DFT results

| formula | symmetry | theory | remark | net magnetic moment [μB/atom] |
|---|---|---|---|---|
| marcasite-type FeSe₂ | Pnnm, orthorhombic | r2SCAN+rVV10 | - | 0.00 |
| KCaP | P4/nmm | r2SCAN | - | 0.00 |
| Cs2NaCl3 | P63/mmc | r2SCAN+rVV10 | - | 0.00 |
| Sc₂PbH₂ | P6₃/mmc, hexagonal | r2SCAN | - | 0.00 |
| NaCuTe | P4/nmm | HSE06 | - | 0.00 |
| RhSnS | P21/c | r2SCAN | - | 0.00 |
| InSBr | Pmn2₁, orthorhombic | r2SCAN | - | 0.00 |
| 1T-VS₂ | - | r2SCAN | the magnetic order is undecided | 0.33 |